* lanthanum borogermanate stillwellite (P31), beryllium-for-boron substitution (Be_{B}): r²SCAN with HSE06 band edges number of unpaired spins in charge state +1 0.00, number of unpaired spins in charge state 0 1, number of unpaired spins in charge state -1 0.00
* BeCN2 (I-4m2), S on N's site: r²SCAN with HSE06 band edges number of unpaired spins in charge state +1 0.00, number of unpaired spins in charge state -1 0.00, number of unpaired spins in charge state -2 1
* bismuth triiodide (BiI3) (P-31m), magnesium-for-bismuth substitution (Mg_{Bi}): r²SCAN+rVV10 with HSE06 band edges (remark: further charges may be stable) number of unpaired spins in charge state 0 1, number of unpaired spins in charge state -1 0.00
* BiScS3 (P21/m), bismuth-on-sulfur antisite defect (Bi_{S}), site 2e at 0.73 0.25 0.97: r²SCAN+rVV10 with HSE06 band edges (remark: further charges may be stable) number of unpaired spins in charge state +3 0.00, number of unpaired spins in charge state 0 1, number of unpaired spins in charge state -1 0.00